First-principles data

According to r2SCAN+U+rVV10, I2 Mo1 O1 (space group C2/m) has a N_4d(E_F) of Mo in states/(eV·Mo atom) of 0.23, a N_2p(E_F) of O in states/(eV·O atom) of 0.19 and a N_5p(E_F) of I in states/(eV·I atom) of 0.029. At the DFT (r2SCAN) level, C1 Si3 Tm5 (space group P6₃/mcm) shows a shortest Tm–C bond length of 2.42 Å and a shortest Tm–Si bond length of 2.95 Å. According to r2SCAN+U+rVV10, Bi2CuO4 (space group P4/ncc) has a bulk modulus K of 67 GPa. According to DFT (r2SCAN), LaMoO4Cl (space group C2/m) has an electric field gradient V_zz at La of 2.95 ×10²¹ V/m², an electric field gradient asymmetry η at the lanthanum nucleus of 0.20, a La quadrupolar coupling constant C_Q (absolute value) of 14.7 MHz, a highest La NQR frequency of 3.13 MHz, an electric field gradient V_zz at Mo of 7.20 ×10²¹ V/m² and an electric field gradient asymmetry η at the molybdenum nucleus of 0.23.